orthorhombic MgZn$_{4}$O$_{5}$ [Imm2, No. 44]; DFT (r2SCAN); total magnetic moment per formula unit 0.00 μB
MgBe4Te5 [Cmc21]; r²SCAN+rVV10; total spin moment 0.00 μB/formula unit
Ag2P2O7 [C2/c]; DFT (r2SCAN); net magnetic moment 0.00 μB per formula unit
orthorhombic Fe$_{2}$B$_{7}$ [Pbam, No. 55]; DFT (r2SCAN) (remark: the magnetic order is undecided); total spin moment 0.00 μB per formula unit
orthorhombic YbCoC$_{2}$ [Amm2, No. 38]; DFT (r2SCAN); magnetic moment 0.9 μB per formula unit
Mn6N [C2/m]; DFT (r2SCAN); magnetic moment 0.00 μB/formula unit
L12-ordered Fe$_{3}$Pd; DFT-PBEsol; net magnetic moment 8.36 μB/formula unit
cubic CrAu$_{3}$ [Pm$\bar{3}$m, No. 221]; optB88-vdW+SOC; total magnetic moment per formula unit 4.53 μB
KTlF2 [P4/mmm]; optB86b-vdW; total magnetic moment 0.00 μB per formula unit
La2NiZrO6 [P21/c]; r²SCAN+U; net magnetic moment 0.00 μB/formula unit
orthorhombic BaZnSe$_{2}$ [Cmc2$_{1}$, No. 36]; DFT (r2SCAN); net magnetic moment 0.00 μB per formula unit
β-cobalt(II) pyrophosphate; HISS (remark: other calculations of this phase find no net moment); net magnetic moment 6.00 μB per formula unit
monoclinic Ca$_{2}$Mn$_{3}$O$_{8}$ [C2/m, No. 12]; r²SCAN+U; total magnetic moment per formula unit 9.00 μB
Mg3Al2O3N2 [R3m]; HSE06+D3; net moment per formula unit 0.00 μB
monoclinic C$_{4}$MnNTe$_{5}$ [C2/c, No. 15]; LDA+U (remark: another spin order may be lower); magnetic moment per formula unit 1.73 μB
rhombohedral KNaBr$_{2}$ [R$\bar{3}$m, No. 166]; r²SCAN+rVV10; net magnetisation 0.00 μB per formula unit
monoclinic Ir$_{2}$Pt$_{2}$Ni$_{3}$ [C2/m, No. 12]; DFT (LDA); magnetic moment 1.74 μB per formula unit
Co3Mn4O14 [Cc]; r²SCAN+U+rVV10 (remark: the magnetic order is undecided); magnetic moment 13.00 μB/formula unit
Y3Sn [P63/mmc]; DFT (r2SCAN); net magnetic moment 2.4 μB per formula unit
triclinic P$_{3}$N$_{5}$H$_{4}$Br$_{6}$ [P1, No. 1]; r²SCAN+D4; total spin moment 0.00 μB per formula unit
orthorhombic Fe$_{3}$Rh$_{3}$Pt$_{2}$ [Pmmm, No. 47]; DFT (r2SCAN); total spin moment 3.21 μB/formula unit
orthorhombic Ca$_{3}$AlSb$_{3}$ [Pnma, No. 62]; DFT (r2SCAN); total magnetic moment per formula unit 0.00 μB
tetragonal Sr$_{2}$RhPtN [P4/mmm, No. 123]; DFT (r2SCAN); total spin moment per formula unit 0.00 μB
orthorhombic Co$_{3}$B$_{7}$O$_{13}$Br [F222, No. 22]; r²SCAN+U; total spin moment per formula unit 0.00 μB